Calculated properties

When GaSnSbO₆ (P312) is calculated with DFT (r2SCAN), the formation energy from the elements is -1.77 eV atom⁻¹.
We ran DFT (PBEsol) on CuAu-ordered GaAlN₂ and found that its electron band mass is 0.25 mₑ.
When the Rh₃PbGe₂ (100) surface (P2₁/c) is calculated with RPBE (remark: on (100), nearest to Rh), the Ea(H₂(g) dissociative adsorption, RPBE) is 0.38 eV, the H₂ dissociation TS energy (RPBE) is 0.38 eV and the RPBE energy of H₂ fragments coadsorbed on neighboring sites is 0.08 eV.
We ran r2SCAN+U (on a learned potential's structures, which DFT didn't relax again where its forces were small, with any size correction from that potential's own relaxations) on CoAlO₃ (R-3) (ion: Cu, by: interstitial, directions: 1) and found that its diffusion barrier for interstitial Cu is 3.39 eV.
When RbAlSi (P4/nmm) is calculated with DFT (r2SCAN), the computed E_gap is 0.00 eV.
We ran DFT (r2SCAN) on CuZnO₂ (I-42d) and found that its formation energy from the elements is -1.06 eV atom⁻¹.
When CsPt2Se3 (R-3m) is calculated with r2SCAN+rVV10, the crystallographic density Dx is 7.55 g/cm³, the ΔE vs. competing phases is -33 meV atom⁻¹ and the energy of cohesion is 4.28 eV atom⁻¹.
We ran DFT (r2SCAN) on SrNpN₃ (Ibam) and found that its crystallographic density Dx is 8.19 g/cm³, its ΔE vs. competing phases is 14 meV atom⁻¹ and its energy of cohesion is 5.27 eV atom⁻¹.